## CdₓMg₁₋ₓGeAs₂ (x = 0.75) (I-42d, No. 122), random-alloy phase
HSE06 results
computed bandgap bowing coefficient b: 0.02 eV